DFT results

GeAs2Te4 (R-3m), -1% biaxial strain in the (0001) plane by hybrid DFT (HSE06) => computed smallest direct gap 0.566 eV
gallium arsenide (110) [F$\bar{4}$3m] on top of boron nitride (110) [F$\bar{4}$3m], coincidence cell 2 by r2SCAN+rVV10 with HSE06 band edges => band offset VBM(GaAs) − VBM(BN) 2.63 eV, band offset CBM(GaAs) − CBM(BN) -1.86 eV
NpMgBa$_2$S$_5$ (Cmc2$_1$, orthorhombic) by r2SCAN+rVV10 shifted to the HSE06 gap => refractive index in the long-wavelength limit 2.27, electronic contribution to the dielectric constant 5.14, refractive index n (λ = 589 nm) 2.39, Δn(λ → ∞) 0.127, birefringence at 589 nm 0.158, absorption threshold for vertical transitions at α = 1 μm⁻¹ 2.65 eV
Zn$_4$Hg$_2$S$_3$Se$_3$ (P3m1, trigonal) by DFT (r2SCAN) => lowest zone-centre optic mode frequency (negative when imaginary) 20.62 1/cm
BaAg2GeSe3S (P1), electrons by r2SCAN + SOC (remark: The undoped crystal's own electrons and holes change the coefficient by 10 μV/K or more up to 10¹⁹ per cm³ at 900 K, and the second set's often at heavier doping and lower temperature too. Those values hang on the gap, and on giving electrons and holes the same relaxation time. r2SCAN usually makes a gap too narrow. HSE06 gives these bands a gap of 1.13 eV) => peak thermoelectric power factor per relaxation time at room temperature for a thermopower magnitude of 100 μV/K or more 4.6 ×10¹⁰ W/(m K² s), peak thermoelectric power factor per relaxation time at 600 K for a thermopower magnitude of 100 μV/K or more 13 ×10¹⁰ W/(m K² s)
ScK$_2$Cs$_3$F$_9$ (P$\bar{3}$m1, trigonal) by DFT (r2SCAN) => spin polarization of the current -100 %
CuSi2N3 (Cmc21) by hybrid DFT (HSE06) => computed smallest direct gap 3.76 eV
Rh$_7$Cr$_3$ (C2/m, monoclinic) by DFT (r2SCAN) (remark: metallic, and in good metals electrons carry most of the heat) => ratio of bulk modulus to shear modulus 1.62, longitudinal sound velocity 6.16 km/s, shear sound velocity 3.59 km/s, Debye velocity 3.98 km/s, characteristic Debye temperature Θ 497 K, minimum lattice contribution to the thermal conductivity 1.3 W/(m·K)
In4Sn3O12 (P1), interstitial O by r2SCAN with HSE06 band edges => (3+/2+) triple donor level below the conduction band 2.16 eV, (2+/+) double donor level above the valence band 0.67 eV, (2+/+) double donor level below the conduction band 2.07 eV, (+/0) donor level above the valence band 1.06 eV, (+/0) donor level below the conduction band 1.68 eV
Zn$_2$Pt$_2$Sm (P4/mmm, tetragonal), +0.8% biaxial strain in the (110) plane by DFT-PBEsol => volume per atom 19 Å3/atom
tantalum monoxide (TaO) (R$\bar{3}$m, rhombohedral), at 16 GPa by HISS => lowest zone-centre optic mode frequency (negative when imaginary) 284.0 1/cm
Sc2V4Ga3C3 (C2/c) by DFT (r2SCAN) => density of states at the Fermi energy 0.55 per eV per atom
C$_9$H$_6$Cu$_3$O$_9$ (P2$_1$/m, monoclinic) by r2SCAN+rVV10 => effective density of states for holes at room temperature 1.6e+20 cm⁻³, energy separation to the next valence band of the same spin 0.00 eV, depth of the opposite-spin valence-band top below the VBM 0.08 eV
Ge$_2$Te$_3$ (P$\bar{3}$1m, trigonal) by HSEsol => calculated density 6.16 g/cm^3, energy relative to the most stable decomposition products 29 meV per atom
VBi$_2$O$_5$ (Ama2, orthorhombic) by hybrid DFT (HSE06) => largest unsigned sphere-projected magnetic moment among vanadium sites 0.73 μB
arsenic triselenide (010) [P2$_1$/c] on top of rubidium hexachlorotellurate (110) [Fm$\bar{3}$m] by r2SCAN+rVV10 with HSE06 band edges => band offset VBM(As$_2$Se$_3$) − VBM(Rb$_2$TeCl$_6$) 1.45 eV, band offset CBM(As$_2$Se$_3$) − CBM(Rb$_2$TeCl$_6$) 0.34 eV
P63/mmc Zr3Al3C5(0001) on P63/mmc InGaO3(0001) by r2SCAN+rVV10 with HSE06 band edges (remark: this method failed a lab check: a barrier's change between two metals on one substrate) => barrier height Φ$_{Bn}$ 2.08 eV, barrier height Φ$_{Bp}$ 1.22 eV
yttrium tantalate (YTaO$_4$) (I4$_1$/amd, tetragonal) by DFT (r2SCAN) => electron effective mass 0.63 m0
Sr$_2$BaO$_3$ (Immm, orthorhombic) by DFT (r2SCAN) => effective LO phonon energy ħω_LO 52 meV
InAuO$_2$ (R$\bar{3}$m, rhombohedral), at 600 K by DFT (r2SCAN) => frequency at 50% cumulative lattice thermal conductivity for 100 nm grains 92 1/cm, frequency at 90% cumulative lattice thermal conductivity for 100 nm grains 206 1/cm
ordered Hf$_{0.5}$Ti$_{0.5}$In (P4/mmm, tetragonal) by DFT (r2SCAN) => 450 nm reflectance 46 %, 550 nm reflectance 46 %, 633 nm reflectance 48 %, 650 nm reflectance 48 %
C4H7N3S2 (P21/c) by DFT (LDA) (remark: doubtful: it includes the strain energy of another functional's geometry) => heat of formation -0.1 eV per atom
defect chalcopyrite mercury thiogallate by vdW-DF-cx => heat of formation -0.6 eV per atom
C$_5$H$_6$N$_2$O$_5$ (P$\bar{1}$, triclinic) by HSE06+D3 => computed energy gap 3.7 eV